- Hf2PtCu (space group P21/m): r²SCAN elastic shear modulus 55.3 GPa, Young's modulus 149 GPa, Poisson ratio 0.35, density 14.3 g/cm³, hydrostatic bulk modulus 162 GPa, universal anisotropy index A^U 2.5
- orthorhombic Ra₂OCl₂ (space group Ibam): HSE06 calculated VBM–CBM gap 4.26 eV
- Bi2Sb2S3 (space group R-3m), at 300 K: r2SCAN+rVV10 median mean free path (MFP) of heat-conducting phonons 17 nm, median speed of heat-carrying phonons 1.4 km s⁻¹, median lifetime of heat-carrying phonons 12 ps
- tetragonal Pd₂Ni₅Fe (space group I4/mmm): r²SCAN imaginary dielectric function ε2 (interband only) at 3 eV 12, imaginary dielectric function ε2 (interband only) at 5 eV 5.2
- tetragonal Pd₆Ca₂B (space group P4/mmm): r²SCAN (ρλ)_max (worst transport axis) 28.3 ×10⁻¹⁶ Ω m²
- trigonal HfSe₂ (space group P-3m1), temperature: 600, bands: hse06, carriers: holes, doping: 19: strained cells' levels (r2SCAN, without spin-orbit coupling) deformation potential constant for holes 3.1 eV
- triclinic YKGe₂Cl₈ (space group P-1): r2SCAN+rVV10 formation energy relative to the convex hull 60 meV per atom, atomization energy per atom 3.72 eV atom⁻¹, density 2.67 g/cm³
- CdTh(AsO4)2 (space group I-4m2): r²SCAN average Bader volume per Cd atom 13.7 Å3, average Bader volume per Th atom 16.8 Å3, average Bader volume per As atom 7.7 Å3, average Bader volume per O atom 15.0 Å3